First-principles data

[r2SCAN meta-GGA] monoclinic La8Co3Ir [Cm, #8]: mean Bader basin volume (La) = 36.0 Å³, mean Bader basin volume (Co) = 26.7 Å³, mean Bader basin volume (Ir) = 35.5 Å³
[r2SCAN meta-GGA] orthorhombic YCrFe11 [Imm2, #44]: mean Bader basin volume (Y) = 14.2 Å³, mean Bader basin volume (Cr) = 12.3 Å³, mean Bader basin volume (Fe) = 13.3 Å³
[r2SCAN meta-GGA] tetragonal YPtZnAl2 [I4mm, #107]: mean Bader basin volume (Y) = 16.1 Å³, mean Bader basin volume (Pt) = 33.9 Å³, mean Bader basin volume (Zn) = 23.1 Å³, mean Bader basin volume (Al) = 9.6 Å³
[r2SCAN meta-GGA] Li2RhPtCd2In2 [P-4m2]: mean Bader basin volume (Li) = 3.5 Å³, mean Bader basin volume (Rh) = 22.2 Å³, mean Bader basin volume (Pt) = 25.4 Å³, mean Bader basin volume (Cd) = 19.8 Å³, mean Bader basin volume (In) = 20.9 Å³
[r2SCAN meta-GGA] SrPd3Si [Imma]: mean Bader basin volume (Sr) = 19.1 Å³, mean Bader basin volume (Pd) = 22.4 Å³, mean Bader basin volume (Si) = 13.8 Å³
[r2SCAN meta-GGA] trigonal YMgAu2Ga2 [P-3m1, #164]: mean Bader basin volume (Y) = 15.9 Å³, mean Bader basin volume (Mg) = 6.0 Å³, mean Bader basin volume (Au) = 28.6 Å³, mean Bader basin volume (Ga) = 18.2 Å³
[r2SCAN meta-GGA] hexagonal La2GaAl2Si [P-6m2, #187]: mean Bader basin volume (La) = 24.2 Å³, mean Bader basin volume (Ga) = 31.3 Å³, mean Bader basin volume (Al) = 15.3 Å³, mean Bader basin volume (Si) = 32.9 Å³
[r²SCAN+U] trigonal YbFePoO6 [P-31c, #163]: mean Bader basin volume (Yb) = 12.7 Å³, mean Bader basin volume (Fe) = 7.6 Å³, mean Bader basin volume (Po) = 11.6 Å³, mean Bader basin volume (O) = 13.9 Å³
[r2SCAN meta-GGA] NbMoRhIr [Pmmm]: mean Bader basin volume (Nb) = 12.3 Å³, mean Bader basin volume (Mo) = 13.8 Å³, mean Bader basin volume (Rh) = 15.9 Å³, mean Bader basin volume (Ir) = 18.5 Å³
[r2SCAN meta-GGA] rhombohedral Y4Ru2Ag [R-3m, #166]: mean Bader basin volume (Y) = 17.3 Å³, mean Bader basin volume (Ru) = 34.3 Å³, mean Bader basin volume (Ag) = 24.0 Å³
[r²SCAN+rVV10] Tl2ZrI4Br2 [C2/m]: mean Bader basin volume (Tl) = 33.5 Å³, mean Bader basin volume (Zr) = 13.5 Å³, mean Bader basin volume (I) = 44.3 Å³, mean Bader basin volume (Br) = 36.1 Å³
[r²SCAN+U] rhombohedral BaCo3V2O8(OH)2 [R-3m, #166]: mean Bader basin volume (Ba) = 25.6 Å³, mean Bader basin volume (Co) = 8.9 Å³, mean Bader basin volume (V) = 7.5 Å³, mean Bader basin volume (O) = 14.3 Å³, mean Bader basin volume (H) = 1.4 Å³
[r²SCAN+rVV10] trigonal Cs3RbMg2Br8 [P-3m1, #164]: mean Bader basin volume (Cs) = 43.7 Å³, mean Bader basin volume (Rb) = 25.9 Å³, mean Bader basin volume (Mg) = 6.3 Å³, mean Bader basin volume (Br) = 48.6 Å³
[r2SCAN meta-GGA] trigonal Rh3In2Sn [P-3m1, #164]: mean Bader basin volume (Rh) = 17.9 Å³, mean Bader basin volume (In) = 14.9 Å³, mean Bader basin volume (Sn) = 16.1 Å³
[r2SCAN meta-GGA] trigonal Ti5Mn7 [P-3m1, #164]: mean Bader basin volume (Ti) = 11.8 Å³, mean Bader basin volume (Mn) = 16.1 Å³
[r²SCAN+rVV10] monoclinic CsRbMgBr4 [P2_1/m, #11]: mean Bader basin volume (Cs) = 40.5 Å³, mean Bader basin volume (Rb) = 28.9 Å³, mean Bader basin volume (Mg) = 6.2 Å³, mean Bader basin volume (Br) = 45.0 Å³
[r2SCAN meta-GGA] NiSbAs [Pmn21]: mean Bader basin volume (Ni) = 12.8 Å³, mean Bader basin volume (Sb) = 22.8 Å³, mean Bader basin volume (As) = 20.3 Å³
[r2SCAN meta-GGA] Ca3Cu3Ga [C2/m]: mean Bader basin volume (Ca) = 15.7 Å³, mean Bader basin volume (Cu) = 27.8 Å³, mean Bader basin volume (Ga) = 23.0 Å³
[r2SCAN meta-GGA] BaRu3O12 [R3c]: mean Bader basin volume (Ba) = 24.0 Å³, mean Bader basin volume (Ru) = 12.1 Å³, mean Bader basin volume (O) = 18.8 Å³
[r²SCAN+rVV10] monoclinic PTO (PbTiO3) [C2/m, #12]: mean Bader basin volume (Pb) = 21.3 Å³, mean Bader basin volume (Ti) = 7.0 Å³, mean Bader basin volume (O) = 13.4 Å³
[r²SCAN+rVV10] triclinic C2H7GdO8S [P-1, #2]: mean Bader basin volume (Gd) = 13.8 Å³, mean Bader basin volume (H) = 3.1 Å³, mean Bader basin volume (C) = 7.4 Å³, mean Bader basin volume (O) = 14.7 Å³, mean Bader basin volume (S) = 3.4 Å³
[r²SCAN+rVV10] rhombohedral K3Y3TeS8 [R-3m, #166]: mean Bader basin volume (K) = 21.3 Å³, mean Bader basin volume (Y) = 14.5 Å³, mean Bader basin volume (Te) = 19.6 Å³, mean Bader basin volume (S) = 33.5 Å³
[r2SCAN meta-GGA] rhombohedral CsSeF6 [R-3m, #166]: mean Bader basin volume (Cs) = 35.7 Å³, mean Bader basin volume (Se) = 7.4 Å³, mean Bader basin volume (F) = 17.0 Å³
[r²SCAN+rVV10] monoclinic Rb3Ho2BiS6 [C2/m, #12]: mean Bader basin volume (Rb) = 27.1 Å³, mean Bader basin volume (Ho) = 15.5 Å³, mean Bader basin volume (Bi) = 22.1 Å³, mean Bader basin volume (S) = 31.9 Å³